## VPt3 in Pm-3m, cubic
r2SCAN+rVV10 results
calculated density: 18.02 g/cm^3
cohesive energy: 6.35 eV/atom
DOS(E_F): 0.968 per eV per atom

## AgYSe2 in P212121
r2SCAN results
calculated density: 5.91 g/cm^3
formation energy with respect to competing phases: 10 meV/atom
cohesive energy: 4.44 eV/atom
measured: density 5.79 g/cm³ (orthorhombic, AgErSe2 type, X-ray density)

## Ac2PbSb in R-3m, rhombohedral
r2SCAN results
calculated density: 8.10 g/cm^3
formation energy with respect to competing phases: 92 meV/atom
cohesive energy: 4.15 eV/atom
DOS(E_F): 0.67 per eV per atom

## LiThSb2 in P4/nmm, tetragonal
r2SCAN+rVV10 results
calculated density: 7.82 g/cm^3
formation energy with respect to competing phases: 23 meV/atom
cohesive energy: 4.29 eV/atom
DOS(E_F): 0.24 per eV per atom